| Formula | Space group | System | Functional | Cell volume per atom [Å3/atom] |
|---|---|---|---|---|
| InAgPdHf | F4̄3m, #216 | - | r²SCAN+rVV10 | 18.0 |
| ordered LiIn₀.₅Al₀.₅Te₂ | I4̄, #82 | - | r²SCAN+rVV10 | 31.1 |
| CaK₄F₆ | R3̄c, #167 | - | r2SCAN meta-GGA | 17.9 |
| Ca6Ag5Ge | Cmmm | - | r2SCAN meta-GGA | 24.7 |
| TiNi₆O₈ | Fm3̄m, #225 | - | r²SCAN+U | 9.8 |
| Al₄Ti₈CN₃ | P3̄m1, #164 | - | r²SCAN+rVV10 | 13.2 |
| Mn₂Ge₃O₈ | P4₃32, #212 | - | r²SCAN+U | 11.3 |
| ordered Mg₀.₅Zn₀.₂₅Cd₀.₂₅S₀.₂₅Se₀.₇₅ | Cm, #8 | (2+2) SL | HSE06 hybrid DFT | 25.2 |